Task: estimate the r²SCAN result for Au2Ca6Sn7 in C2/m, #12.
Answer: E above hull 35 meV atom⁻¹, E_coh 3.51 eV atom⁻¹, N(EF) 0.27 per eV per atom, bare Sommerfeld coefficient 9.6 mJ/(mol K²), density 5.82 g/cm3 and formation energy per atom including spin-orbit coupling -0.702 eV atom⁻¹

Task: estimate the PBEsol+DMFT result for AlCo2Ta in P4/mmm, #123.
Answer: electronic specific heat coefficient 8.024 mJ/(mol K²)

Q: What does r²SCAN give for La6ZnGa5 in Immm?
A: The E above hull is 56 meV atom⁻¹, the E_coh is 3.85 eV atom⁻¹, the N(EF) is 0.71 per eV per atom, the bare Sommerfeld coefficient is 19.9 mJ/(mol K²) and the density is 6.43 g/cm3.

Q: What does r²SCAN give for Co3Fe2Ir2 in C2/m, #12?
A: The E above hull is 127 meV atom⁻¹, the E_coh is 5.40 eV atom⁻¹, the N(EF) is 0.80 per eV per atom, the bare Sommerfeld coefficient is 13.16 mJ/(mol K²), the density is 12.95 g/cm3 and the formation energy per atom including spin-orbit coupling is -0.008 eV atom⁻¹.

Task: estimate the r²SCAN result for FeNi4Ir2 in C2/m.
Answer: E above hull 61 meV atom⁻¹, E_coh 5.38 eV atom⁻¹, N(EF) 0.90 per eV per atom, bare Sommerfeld coefficient 14.77 mJ/(mol K²), density 13.36 g/cm3 and formation energy per atom including spin-orbit coupling -0.027 eV atom⁻¹

Task: estimate the r²SCAN result for CaO2 in C2/c.
Answer: phonon entropy Sph(50 K) 1.8 J/(mol K), phonon entropy Sph(100 K) 10.8 J/(mol K), phonon entropy Sph(200 K) 36.3 J/(mol K), phonon entropy Sph(298 K) 58.2 J/(mol K), phonon entropy Sph(600 K) 103.8 J/(mol K) and phonon entropy Sph(1000 K) 140.4 J/(mol K)

Task: estimate the r²SCAN result for CuRhSb2Sr in P4/nmm, #129.
Answer: E above hull 106 meV atom⁻¹, E_coh 3.85 eV atom⁻¹, N(EF) 0.55 per eV per atom, bare Sommerfeld coefficient 6.50 mJ/(mol K²), density 7.40 g/cm3 and formation energy per atom including spin-orbit coupling -0.601 eV atom⁻¹

Q: What does r²SCAN give for Ni20P13Y6 in P-6, #174?
A: The E above hull is 0.0 meV atom⁻¹, the E_coh is 5.12 eV atom⁻¹, the N(EF) is 0.54 per eV per atom, the bare Sommerfeld coefficient is 49.9 mJ/(mol K²) and the density is 6.83 g/cm3.